Computed values

Formula	Symmetry	Functional	Calculated band gap Eg [eV]
CrIn2Tl2Cl6	C2/m	HSE06 hybrid DFT	2.50